## Ti2W5 (space group C2/m)
HSE06 results
D(E) averaged from about 0.2 eV below to about 0.2 eV above E_F: 0.628 states/eV per atom